Crystal	Space group	Theory	Remark	Result
FePt$_4$Zn$_3$	No. 51	DFT (r2SCAN)	-	conventional cell volume 226.6 Å³; number of atoms in the cell 16
Ag$_2$CuSe$_4$Te	No. 82	r2SCAN+rVV10	-	unit cell volume (16 atoms) 413.9 Å³
Al2CrO4	I41/amd	r2SCAN+U	-	volume of the unit cell (Z = 4) 272.4 Å³; volume per atom 9.730 Å³
RuSn	Pm-3m	DFT (r2SCAN)	-	cell volume V (Z = 1) 33.01 Å³; volume per atom 16.50 Å³
AlGa$_2$Ir$_3$	No. 123	TM	doubtful: the cell isn't fully relaxed	volume of the unit cell (Z = 1) 81.87 Å³
CaLiSb	No. 194	DFT (r2SCAN)	-	volume of the conventional unit cell 148.6 Å³; number of atoms in the cell 6
La$_2$NiSi	No. 38	DFT (r2SCAN)	-	conventional cell volume (8 atoms) 193.4 Å³; volume per atom 24.18 Å³
Br$_4$Cl$_2$Ge$_3$	No. 164	r2SCAN+rVV10	-	conventional cell volume 250.4 Å³; number of atoms in the cell 9
L12 GaNi$_3$	-	HSEsol	-	cell volume V (4 atoms) 43.58 Å³
MnO$_{21}$P$_6$Ta$_2$	No. 14	r2SCAN+U	-	volume of the unit cell (Z = 2) 816.0 Å³; volume per atom 13.60 Å³
NiO$_8$Ta$_2$Ti	No. 35	DFT (PBE)	-	unit cell volume 271.7 Å³; number of atoms in the cell 24
layered perovskite F$_4$K$_2$Ni	-	r2SCAN+U	-	cell volume 209.7 Å³; number of atoms in the cell 14
Pa2SO3	Pn-3m	DFT (PBEsol)	-	unit cell volume 184.3 Å³; number of formula units Z 2; volume per atom 15.36 Å³
BNaO$_3$Sr	No. 12	DFT (PBEsol)	-	unit-cell volume 290.8 Å³; number of formula units Z 4; volume per atom 12.12 Å³
AgMnHF$_6$	#1	r2SCAN+U	-	cell volume V (9 atoms) 112.0 Å³; volume per atom 12.45 Å³
Al7As3P4	R3m	DFT (r2SCAN)	-	conventional cell volume (hexagonal axes) 902.0 Å³; number of formula units Z 3